Computed values

Q: What does r²SCAN give for strontium palladium zinc boride (Sr2Pd6ZnB) (R-3m, No. 166)?
A: The cell volume (hexagonal axes, 30 atoms) is 555.3 Å³.

Q: What does r2SCANh give for FeLi2IO6 (R-3, No. 148)?
A: The cell volume (hexagonal axes) is 295.8 Å³ and the number of atoms in the cell is 30.

Q: What does PET-MAD-S 1.6 (machine-learned potential) give for Ru2Rh3Pt4 (C2/m)?
A: The cell volume is 258.4 Å³ and the number of formula units Z is 2.

Task: estimate the r²SCAN result for ScZr4Cu intermetallic (P4/mmm, No. 123).
Answer: cell volume (6 atoms) 129.5 Å³

Task: estimate the revPBE+D3 result for MgCu2-type Fe2Y.
Answer: cell volume (Z = 8) 367.0 Å³

Q: What does PBE give for fcc copper?
A: The cell volume (4 atoms) is 48.33 Å³.

Task: estimate the r²SCAN result for YTiCu3Pd3 intermetallic (Pm, No. 6).
Answer: cell volume 122.1 Å³, number of formula units Z 1 and volume per atom 15.26 Å³

Task: estimate the PET-MAD-S 1.6 (machine-learned potential) result for hafnium ruthenium nitride (Hf2RuN3) (Immm, No. 71).
Answer: cell volume (Z = 2) 132.2 Å³

Task: estimate the PBE result for PtBi2 (I4/mmm).
Answer: cell volume 154.3 Å³ and number of atoms in the cell 6

Task: estimate the PET-OMAD-S (machine-learned potential) result for strontium copper germanide (SrCuGe3) (I4mm, No. 107).
Answer: cell volume (10 atoms) 195.3 Å³

Task: estimate the r²SCAN result for bismuth ruthenium oxide (BiRu2O6) (P-31m, No. 162).
Answer: cell volume 115.2 Å³ and number of formula units Z 1

Q: What does r2SCAN+rVV10 give for sodium copper telluride (NaCu2Te2) (P-3m1, No. 164)?
A: The cell volume (Z = 1) is 115.2 Å³.

Q: What does r²SCAN give for calcium zinc germanide (Ca3ZnGe3) (C2/m, No. 12)?
A: The cell volume is 639.5 Å³, the number of formula units Z is 4 and the volume per atom is 22.84 Å³.

Q: What does r2SCAN+U give for calcium cobalt osmium oxide (CaCoOsO6) (P312, No. 149)?
A: The cell volume is 108.2 Å³ and the number of formula units Z is 1.

Q: What does PBEsol give for Sb2CS (R3m)?
A: The cell volume (hexagonal axes) is 242.3 Å³ and the number of formula units Z is 3.

Task: estimate the r²SCAN result for Ti3Co3IrAl intermetallic (C2221, No. 20).
Answer: cell volume 429.7 Å³ and number of atoms in the cell 32

Task: estimate the PBEsol result for Mn3Ga4 intermetallic (R-3m, No. 166).
Answer: cell volume (hexagonal axes) 292.4 Å³ and number of formula units Z 3

Q: What does LDA give for lithium indium oxide (LiInO2) (R-3m, No. 166)?
A: The cell volume (hexagonal axes, Z = 3) is 126.1 Å³ and the volume per atom is 10.50 Å³.

Q: What does r²SCAN give for CaNi2RhB2 (P6/mmm)?
A: The cell volume (Z = 3) is 208.4 Å³ and the volume per atom is 11.58 Å³.

Q: What does vdW-DF-cx give for TaSeCl (P31m)?
A: The cell volume (9 atoms) is 193.4 Å³.

Q: What does PBEsol give for CoPd3Ni intermetallic (Cm, No. 8)?
A: The cell volume is 130.7 Å³, the number of formula units Z is 2 and the volume per atom is 13.07 Å³.

Task: estimate the PBE result for HgMgSe2 (P3m1).
Answer: cell volume 115.3 Å³ and number of formula units Z 1

Q: What does N12 give for PdIn3 intermetallic (Cmcm, No. 63) (remark: doubtful: it relaxed to a cell whose proportions differ from the given one's by over 8%)?
A: The cell volume is 339.3 Å³ and the number of formula units Z is 4.

Q: What does r2SCAN+rVV10 give for BiRaO2Cl (Cmcm, No. 63)?
A: The cell volume is 455.2 Å³ and the number of formula units Z is 4.